Simulation summary

DFT (r2SCAN) run on LaRh2Ge in Cmcm finished: bulk modulus = 133 GPa
DFT (r2SCAN) run on Rb2CmNb2O7 in Cmcm finished: energy of formation = -2.83 eV/atom
DFT (r2SCAN) run on Zr3Si(001) slab in P4_2/n, Zr-terminated, with Zr and ZrSi beneath finished: outer atoms move out from slab middle (Zr) = -0.10 Å
r2SCAN+U and HSE06 run on MnSbF4 in I41/amd finished: highest polar longitudinal frequency = 479 cm-1